Simulation summary

WIr2Ni (I4/mmm) / HSE (remark: without LO-TO splitting) / top zone-centre optical mode: 249 cm^-1
LaCuSeSO8 (P3m1, No. 156) / SevenNet-l3i5 (machine-learned potential) (remark: without LO-TO splitting) / top zone-centre optical mode: 1038 cm^-1